{"compound": "Br6 Pu1 Rb2", "space_group": "P4/mnc, tetragonal", "method": "r2SCAN+rVV10 shifted to the HSE06 gap", "n_∞": 1.87, "clamped-ion dielectric permittivity ε(∞)": 3.49, "n at 589 nm": 1.97, "optical anisotropy Δn in the long-wavelength limit": 0.033, "optical birefringence at 589 nm": 0.063, "direct-transition absorption onset at α = 1 × 10⁴ cm⁻¹ [eV]": 2.41}
{"compound": "Al2 Co6 Ir1 Ni3", "space_group": "P3m1, trigonal", "method": "hybrid DFT (HSE06)", "remark": "doubtful: it includes the strain energy of another functional's geometry", "ΔE_f [eV/atom]": -0.22}